DFT results

r2SCAN meta-GGA gives Cu3VTe3Se (R3m) a static dielectric constant κ of 10.
r2SCAN meta-GGA predicts that Pd12Ga3Sn (P4/mmm) has an interband ε2 at 3 eV of 13 and an interband ε2 at 5 eV of 5.3.
HSE06 hybrid DFT gives a slab model of the (111) surface of Ti3Te (roughly 7 angstroms thick) a work function of 3.8 eV.
r2SCAN meta-GGA predicts that BaBi15Ti12O48 (P1) has an effective hole mass at 2 degrees from the direction perpendicular to the a–c plane of 1.3 m_0 and a hole mass 2° off the a-axis of 4.1 m_0.
r2SCAN meta-GGA predicts that HoCd3 (Cmcm) has a ħΩ_p of 4.8 eV, a r.m.s. band velocity at the Fermi level of 0.69 ×10⁶ m/s, an electronic density of states N(EF) for both spin directions of 0.42 per eV per atom, a λ of 0.35, a transport electron-phonon coupling constant of 0.36 and a phonon energy at which the cumulative transport electron-phonon coupling reaches half its total of 9.2 meV.
r2SCAN meta-GGA gives Ca8MgN4 (I4/m) an EFG tensor eigenvalue Vzz for Mg of 0.94 ×10²¹ V/m², an EFG asymmetry parameter η at the Mg site of 0.00, a magnitude of the Mg quadrupole coupling constant of 4.54 MHz, a highest NQR transition frequency for Mg of 1.36 MHz, an EFG tensor eigenvalue Vzz for N of -1.20 ×10²¹ V/m² and an EFG asymmetry parameter η at the N site of 0.50.
r2SCAN+D3(BJ) gives Mg4Se2I3Br (Cm) a lattice parameter a of 21.16 Å, a unit-cell parameter b of 3.971 Å, a c lattice constant of 6.863 Å, a calculated density of 4.357 g/cc, a mean nearest-neighbour distance of 2.771 Å and a conventional unit-cell parameter β of 108.9 deg.
r2SCAN shifted to the HSE06 gap predicts that sternbergite (AgFe2S3) has a computed optical absorption onset relative to Eg of 0.15 eV, a lowest photon energy with direct absorption coefficient α_dir ≥ 10 μm⁻¹ of 2.55 eV, a direct absorption coefficient at 589 nm of 0.00 per μm and an ideal solar conversion efficiency of a 0.5 micron thick PV cell without phonon-assisted absorption of 14.4 %.
RPA@r2SCAN predicts that Co3Zn2Sn (P-3m1) has an E_f of 0.0 eV atom⁻¹.
optB88-vdW predicts that ordered MgS0.5Se0.5 (R-3m) ((0001)-plane biaxial strain: +0.5%) has an average volume per atom of 20 Å^3/atom.
r2SCAN meta-GGA gives Sr2Pt4AlSi3 (P-4m2) an E_f of -1.0 eV atom⁻¹.
HSE06 + SOC predicts that holes in the valence band of Bi3O4F (R-3m) has a Seebeck coefficient at 300 K and a carrier concentration of 1e+18 cm⁻³ of 725 μV/K, a Seebeck coefficient at 300 K and a carrier concentration of 1e+19 cm⁻³ of 527 μV/K, a Seebeck coefficient at 300 K and a carrier concentration of 1e+20 cm⁻³ of 331 μV/K and a Seebeck coefficient at 300 K and a carrier concentration of 1e+21 cm⁻³ of 149 μV/K.